DFT results

Task: estimate the r2SCAN with HSE06 band edges result for interstitial Cu in Cu2TiTe3 in C2/m (in the growth that favours it most).
Answer: formation energy in the +1 charge state with the Fermi level at the valence band maximum 0.40 eV, formation energy in the 0 charge state with the Fermi level at the valence band maximum 0.59 eV and formation energy in the -1 charge state with the Fermi level at the valence band maximum 1.22 eV

Q: What does r2SCAN with HSE06 band edges give for F vacancy in Lu(SeO3)F in P21/m (in the growth that favours it most) (remark: further charges may be stable)?
A: The formation energy in the +1 charge state with the Fermi level at the valence band maximum is -0.30 eV and the formation energy in the 0 charge state with the Fermi level at the valence band maximum is 3.70 eV.